{"compound": "Ti3W5", "space_group": "C2/m", "system": "neutral Ti-on-W antisite (next to 2 Ti and 6 W), 24 atoms/cell", "method": "DFT-r2SCAN", "average nearest-neighbor outward relaxation at the defect site [Å]": 0.027, "maximum host-atom displacement [Å]": 0.083}
{"compound": "La3N3O4Si2", "space_group": "I-4m2", "system": "neutral La vacancy defect (12-fold site), 60 atoms/cell", "method": "DFT-r2SCAN", "average nearest-neighbor outward relaxation at the defect site [Å]": 0.047, "maximum host-atom displacement [Å]": 0.196}
{"compound": "PtScZn", "space_group": "Cmcm", "system": "neutral Pt-on-Sc antisite, 36 atoms/cell", "method": "DFT-r2SCAN", "average nearest-neighbor outward relaxation at the defect site [Å]": -0.027, "maximum host-atom displacement [Å]": 0.135}
{"compound": "NbRu3TaTi", "space_group": "P4mm", "system": "neutral Ta-on-Ru antisite (next to 4 Nb, 5 Ru and 4 Ta), 24 atoms/cell", "method": "DFT-r2SCAN", "average nearest-neighbor outward relaxation at the defect site [Å]": 0.009, "maximum host-atom displacement [Å]": 0.083}